* TaNb3Ga2B2 in P3m1: DFT (r2SCAN) formation energy -0.54 eV/atom
* LaFe2AsN in Cmcm, (100) surface, ending in LaFe2AsN over LaFe2AsN: DFT (r2SCAN) moment within spheres of topmost atoms (Fe) 2.55 μB
* Hf3Ti2Al3 in P63/mcm: DFT (r2SCAN) quadrupole coupling size (Ti) 11.7 MHz, highest NQR line (Ti) 2.52 MHz, field gradient Vzz (Al) 1.80 ×10²¹ V/m², field gradient's asymmetry (Al) 0.25, quadrupole coupling size (Al) 6.38 MHz, highest NQR line (Al) 1.89 MHz
* Pb4SeBr6 in Imm2: r2SCAN+rVV10 density 6.84 g/cm³; vs measured: density 6.84 g/cm³ (orthorhombic, experimental, not from X-rays)
* lead(II) iodate (Pb(IO3)2) in Pbcn: r2SCAN+rVV10 rms displacement along one axis at 298 K (Pb) 0.114 Å, rms displacement along one axis at 298 K (I) 0.087 Å, rms displacement along one axis at 298 K (O) 0.117 Å
* HfZr2Co3Zn3In3 in Imm2, (001)-plane biaxial strain: +1.5%: DFT (PBEsol) lowest optical phonon at the zone centre (negative if imaginary) 39.34 cm⁻¹
* Sc2Pt3CuSi4 in P-4m2: DFT (r2SCAN) interband ε2 (0.5 eV) 46, interband ε2 (0.75 eV) 30, interband ε2 (1 eV) 23, interband ε2 (1.25 eV) 23, interband ε2 (1.5 eV) 18, interband ε2 (2 eV) 11
* PtTiTe3S in P3m1, in the unit cell of PtPdTe3S: r2SCAN+D3(BJ) (remark: without LO-TO splitting) highest zone-center phonon frequency 236 cm-1
* CoNi6Ga in P-6m2: DFT (PBEsol) largest atomic moment 1.75 μB, magnetisation 0.57 T, size of the spin polarisation at Fermi level 65 %, lead of parallel spins over the best other order 6 meV per magnetic atom
* C10H10N8 in P21/c: r2SCAN+rVV10 elastic constant (C46) 2.6 GPa
* HfCrN in P4/nmm: DFT (PBEsol) density of states within about 0.2 eV of the Fermi level 0.529 states/eV per atom
* C10H10ClFN2OS in P-1: r2SCAN+rVV10 energy above hull 263 meV/atom, cohesive energy 4.79 eV/atom, density 1.63 g/cm³
* Sc4Bi3Se in Cmmm: r2SCAN+rVV10 formation energy -1.07 eV/atom
* hexagonal V2AlC(0001)/trigonal GeO2(10-11) contact: r2SCAN+rVV10 with HSE06 band edges (remark: this method failed a lab check: a barrier's change between two metals on one substrate) electron barrier 0.21 eV, hole barrier 5.22 eV
* CS14 in R-3m, at 6 gigapascals: vdW-DF-cx lowest optical phonon at the zone centre (negative if imaginary) 40.19 cm⁻¹
* Rb2In7Bi in P-4m2: DFT (r2SCAN) wavelength (dip in reflectance) 500 nm, reflectance (dip in reflectance) 49 %
* orthorhombic YGe3(010)/rhombohedral MoS2(0001) contact: r2SCAN+rVV10 with HSE06 band edges (remark: this method failed a lab check: a barrier's change between two metals on one substrate) electron barrier 0.44 eV, hole barrier 0.97 eV
* Sc5MgAl4 in P4/mmm: DFT (r2SCAN) interband ε2 (3 eV) 12, interband ε2 (5 eV) 6.2
* Pd5ZnIn4 in P4/mmm: DFT (r2SCAN) elastic constant (C11) 161 GPa, elastic constant (C12) 127 GPa, elastic constant (C13) 128 GPa, elastic constant (C33) 160 GPa, elastic constant (C44) 61.0 GPa, elastic constant (C66) 60.2 GPa
* Ni2VSe4 in P-42m: r2SCAN+rVV10 (remark: metallic, and in good metals electrons carry most of the heat) bulk over shear modulus 2.00, longitudinal sound speed 2.96 km/s, transverse sound speed 1.62 km/s, mean sound speed 1.81 km/s, Debye temperature 191 K, minimum lattice thermal conductivity 0.43 W/(m K)
* strontium iodide (SrI2) in Pnma: hybrid DFT (HSE06) calculated least direct gap 4.77 eV
* Y4PtAl3 in Pmm2, -4.5% biaxial strain in the (010) plane, other dimensions held: TM density of states within about 0.2 eV of the Fermi level 0.834 states/eV per atom
* Mg3PtIn in Pmmn: DFT (r2SCAN) plasma frequency 6.32 eV, rms Fermi velocity 9.73 ×10⁵ m/s, resistivity times mean free path 12.5 ×10⁻¹⁶ Ω m², lowest plasma frequency 5.91 eV, highest plasma frequency 6.55 eV, resistivity times mean free path along best axis 11.7 ×10⁻¹⁶ Ω m²
* strontium metaniobate (SrNb2O6) in Pbam, free holes: HSE06 + SOC Seebeck coefficient at 300 K (doping 1e+18 per cm³) 673 μV/K, Seebeck coefficient at 300 K (doping 1e+19 per cm³) 476 μV/K, Seebeck coefficient at 300 K (doping 1e+20 per cm³) 285 μV/K, Seebeck coefficient at 300 K (doping 1e+21 per cm³) 115 μV/K